BaSr3Bi4O12 (barium strontium bismuth oxide) (space group P1), valence-band holes | HSE06 with spin–orbit coupling | 600 K Seebeck coefficient when doped to 1e+18 carriers per cubic centimeter 697 uV/K | 600 K Seebeck coefficient when doped to 1e+19 carriers per cubic centimeter 499 uV/K | 600 K Seebeck coefficient when doped to 1e+20 carriers per cubic centimeter 303 uV/K | 600 K Seebeck coefficient when doped to 1e+21 carriers per cubic centimeter 121 uV/K